Simulation summary

Compound	Space group	Case	Functional	Mass of O2 liberated in step 1 per unit mass of starting material [%]
Na2CaPbO4	P2/c	species: O2, start: crystal	PBE	4.5